## triclinic Ag-Al compound AgAl5 (P-1)
r2SCAN results
elastic constant C11: 159 GPa
elastic constant C12: 62.6 GPa
elastic constant C13: 69.3 GPa
elastic constant C22: 145 GPa
elastic constant C23: 72.2 GPa
elastic constant C33: 147 GPa

## tetragonal terbium palladium silicide (TbPd2Si2) (I4/mmm)
r2SCAN results
worst-axis ρ0λ: 14.6 ×10⁻¹⁶ Ω m²

## monoclinic thallium neptunium oxide (Tl2Np2O7) (C2/m)
r2SCAN results
atomic volume: 17.7 Å³ per atom

## orthorhombic MgHF (Pmn2_1)
G0W0+BSE results
binding energy E_bind of the lowest momentum-direct exciton: 1.039 eV
E_opt (first bright exciton): 6.919 eV
strong optical absorption onset E_onset at 10 μm⁻¹: 6.682 eV
reflectance (589 nm): 5.702 %
index of refraction n for 589 nm light: 1.627
index of refraction n for 193 nm light: 2.597

## orthorhombic Ba-Pd-Ga compound Ba2Pd2Ga (Immm)
r2SCAN results
shortest Pd–Ga distance: 2.61 Å
shortest Ba–Pd distance: 3.33 Å

## monoclinic Cu2SiSe3 (Cc), native copper interstitial (Cu_{i})
r²SCAN with HSE06 band edges results
remark: further charges may be stable
zero-phonon line (ZPL) for hole capture at q = -1: 1.23 eV
structural relaxation energy after a defect of charge -1 captures a hole: 0.24 eV
mean phonon energy of the q → q + 1 hole-capture transition with q = -1: 25 meV
Huang–Rhys factor (lower bound) for hole capture in the -1 charge state: 9.6
classical barrier height Eb for nonradiative h⁺ capture at q = -1: 1.04 eV
emission maximum assuming radiative hole capture by a center of charge -1: 0.99 eV

## C4H12Cu3Mo2N2O10 (P-1)
r²SCAN+U+rVV10 results
electron effective mass in a direction tilted 3 degrees from the a axis: 42 m0

## Rb2K4O (I4/mmm)
r2SCAN results
imaginary part of the interband dielectric function averaged over 800–2500 nm: 3.4
mean absorption cross section per unit volume of a small sphere in water at wavelengths from 700 to 1350 nm: 68.6 μm² per μm³
mean absorption cross section per unit volume of a small sphere in water at wavelengths from 400 to 700 nm: 20.0 μm² per μm³